First-principles data

According to optB88-vdW, BeHg3S2Te2 (R3m) has a volume of 28.0 Å³ per atom.

At the r2SCAN level, In4GeSe4 (Pa-3) shows a volume of 28.4 Å³ per atom.